Computed values

SnSi3O8 (Pmmm) was studied in rigid-ion Morse (force field), where its unit cell volume equals 110.6 Å³ and its number of formula units Z equals 1.